Calculated properties

PBE+D3(BJ) run on Ge2SSe3 [P3m1] finished: unit cell volume = 129.5 Å³, number of formula units Z = 1, volume per atom = 21.59 Å³
r2SCAN run on YCrNpO6 [P-31c] finished: unit cell volume = 234.4 Å³, number of atoms in the cell = 18
rev-vdW-DF2 run on PbGeCO [P3m1] finished: unit cell volume (Z = 1) = 65.20 Å³
r2SCAN run on SrCa2SiO5 [P-4c2] finished: unit cell volume (Z = 4) = 504.7 Å³
MACE-MPA-0 (machine-learned potential) run on MgZn4S3O2 [Imm2] finished: unit cell volume (20 atoms) = 337.4 Å³
PET-OMat-S (machine-learned potential) run on Pd2SnSe3 [P-3m1] finished: unit cell volume (Z = 2) = 263.3 Å³
HSE06 run on NbPd2 [Immm] finished: unit cell volume = 92.69 Å³, number of formula units Z = 2
r2SCAN+U+rVV10 run on Mn3F8 [C2/m] finished: unit cell volume = 289.5 Å³, number of formula units Z = 2, volume per atom = 13.16 Å³
r2SCAN+rVV10 run on Ni2FeCl7 [P1] finished: unit cell volume = 416.4 Å³, number of atoms in the cell = 20, volume per atom = 20.82 Å³
PBE+D3(BJ) run on AlNbAs2Br2 [Pm] finished: unit cell volume (Z = 1) = 142.0 Å³
HSE06 run on CaVPt2Sn [I-4m2] finished: unit cell volume = 197.7 Å³, number of atoms in the cell = 10, volume per atom = 19.77 Å³
r2SCAN run on Ag2InCl3 [Immm] finished: unit cell volume = 306.2 Å³, number of formula units Z = 2, volume per atom = 25.51 Å³
PBEsol run on HgCr2S4 [Fd-3m] finished: unit cell volume = 1050 Å³, number of formula units Z = 8
r2SCAN run on CrB [Cmcm] finished: unit cell volume (Z = 4) = 66.16 Å³
r2SCAN run on LiGaSi2O6 [Cc] finished: unit cell volume = 728.0 Å³, number of formula units Z = 4
PET-OMat-S (machine-learned potential) run on MgMnAu2 [Fm-3m] finished: unit cell volume (16 atoms) = 273.2 Å³
r2SCAN+D4 run on CdZnS2 [Cm] finished: unit cell volume = 352.4 Å³, number of formula units Z = 4
r2SCAN run on AgPdNbO4 [C2] finished: unit cell volume = 362.9 Å³, number of formula units Z = 4
r2SCAN run on WPd3 [P63/mmc] finished: unit cell volume = 118.9 Å³, number of formula units Z = 2
EAM (force field) run on FeCu [R-3m] finished: unit cell volume (hexagonal axes) = 71.08 Å³, number of formula units Z = 3
r2SCAN run on NiRh4Ge2 [Pnma] finished: unit cell volume = 376.3 Å³, number of formula units Z = 4
PET-OMat-S (machine-learned potential) run on PbHg2ZnTe4 [P-4m2] finished: unit cell volume = 300.9 Å³, number of formula units Z = 1, volume per atom = 37.61 Å³
r2SCAN+rVV10 run on Y4Sb2AsSe [P2/m] finished: unit cell volume (Z = 1) = 213.8 Å³
PET-OMAD-S (machine-learned potential) run on matlockite-type BaFBr [P4/nmm] finished: unit cell volume = 147.9 Å³, number of formula units Z = 2